DFT results

According to DFT-r2SCAN, BeMoN2 (space group #186) has a mass density of 6.28 g/cm3, a formation energy ΔEcp relative to the most competing phases of -78 meV atom⁻¹ and an E_coh per atom of 5.67 eV/atom.

According to r2SCAN+rVV10, CsAl2F7 (space group #175) has a mass density of 3.70 g/cm3, a formation energy ΔEcp relative to the most competing phases of 17 meV atom⁻¹ and an E_coh per atom of 5.21 eV/atom.

At the r2SCAN+rVV10 level, CsSbClF3 (space group I-42m) shows a mass density of 4.22 g/cm3, a formation energy ΔEcp relative to the most competing phases of 0 meV atom⁻¹ and an E_coh per atom of 3.76 eV/atom. In the lab, CsSbClF3 (I-42m) shows a density of 3.98 g/cm³ (single crystal).

According to DFT-r2SCAN, BaTiFeAs2 (space group #156) has a mass density of 5.48 g/cm3, a formation energy ΔEcp relative to the most competing phases of 136 meV atom⁻¹, an E_coh per atom of 4.25 eV/atom and a density of states at the Fermi level of 0.41 per eV per atom.